Computed values

formula; functional; non-dissociative CH4 adsorption energy for structures optimised and evaluated with a machine-learning interatomic potential [eV]; dissociative adsorption energy of CH4 with fragments on neighboring sites, relaxed and evaluated with a machine-learned potential [eV]
(110)-oriented Heusler Rh2CuSn surface; PET-MAD; -0.11; -0.03